Computed values

* CaZn2AlSi (space group No. 44): r2SCAN+rVV10 unit cell volume 180.5 Å³, number of atoms in the cell 10, volume per atom 18.05 Å³
* Sr2SnI6 (space group C2/m): r2SCAN+D3(BJ) unit cell volume (Z = 2) 800.3 Å³, volume per atom 44.46 Å³